| compound | space group | functional | result |
|---|---|---|---|
| GeF₂ | P2₁2₁2₁, #19 | the Bethe-Salpeter equation (on r2SCAN's bands) | total oscillator strength of the lowest bright exciton 8.06 per nm³; energy of the lowest singlet exciton relative to the lowest triplet 1169.7 meV; Bethe-Salpeter binding energy E_b of the first singlet exciton 1.152 eV; E(first bright exciton) − E(S_1) 92 meV |
| CsNa₂PS₄ | I-42m, #121 | the Bethe-Salpeter equation (on r2SCAN's bands) | total oscillator strength of the lowest bright exciton 0.23 per nm³; energy of the lowest singlet exciton relative to the lowest triplet 357.6 meV; lowest bright exciton oscillator strength for optimally polarised light 0.7 per nm³; Bethe-Salpeter binding energy E_b of the first singlet exciton 1.023 eV; E(first bright exciton) − E(S_1) 802 meV |
| Li₂CeBr₆ | P-31m, #162 | the Bethe-Salpeter equation (on r2SCAN's bands) | total oscillator strength of the lowest bright exciton 0.27 per nm³; energy of the lowest singlet exciton relative to the lowest triplet 45.5 meV; lowest bright exciton oscillator strength for optimally polarised light 0.4 per nm³; Bethe-Salpeter binding energy E_b of the first singlet exciton 1.281 eV; E(first bright exciton) − E(S_1) 256 meV |